{"compound": "lithium triniobate", "space_group": "Cm, no. 8", "method": "PET-OMAD-S (machine-learned potential)", "cell volume V (24 atoms) [Å³]": 318.4}
{"compound": "rock-salt hafnium nitride", "method": "DFT-LDA", "cell volume V (Z = 4) [Å³]": 89.16}
{"compound": "CaNa₃O₂₄Si₈Ti₄", "space_group": "P2, no. 3", "method": "DFT (r2SCAN)", "cell volume V [Å³]": 442.0, "number of atoms in the cell": 40}
{"compound": "cubic BaTiO3", "space_group": "Pm-3m", "method": "PBE+U", "cell volume V [Å³]": 66.09, "number of formula units Z": 1}
{"compound": "bcc iron", "space_group": "Im3̄m, no. 229", "method": "DFT (r2SCAN)", "cell volume V (2 atoms) [Å³]": 23.41}
{"compound": "BCuLi₂Sb₂", "space_group": "P4̄m2, no. 115", "method": "DFT (r2SCAN)", "cell volume V (Z = 1) [Å³]": 98.76}
{"compound": "RbYO2", "space_group": "R-3m", "method": "DFT (r2SCAN)", "cell volume V (hexagonal axes) [Å³]": 205.0, "number of formula units Z": 3}
{"compound": "Au₃S₃Sb", "space_group": "R3c, no. 161", "method": "PET-OMat-S+D3(BJ) (machine-learned potential)", "cell volume V (hexagonal axes, Z = 6) [Å³]": 898.4}
{"compound": "Ca₄CoLa₃Mn₇O₂₄", "space_group": "R3, no. 146", "method": "hybrid DFT (HSE06)", "cell volume V (hexagonal axes) [Å³]": 1252, "number of formula units Z": 3}
{"compound": "HfMo2C3", "space_group": "P-3m1", "method": "SevenNet-l3i5 (machine-learned potential)", "cell volume V (6 atoms) [Å³]": 66.48, "volume per atom [Å³]": 11.08}
{"compound": "HfV2TiSi8", "space_group": "Cm", "method": "MACE-MPA-0 (machine-learned potential)", "cell volume V (24 atoms) [Å³]": 338.2, "volume per atom [Å³]": 14.09}
{"compound": "InN₃Sc₂", "space_group": "I4/mmm, no. 139", "method": "DFT (PBEsol)", "cell volume V (12 atoms) [Å³]": 139.6, "volume per atom [Å³]": 11.63}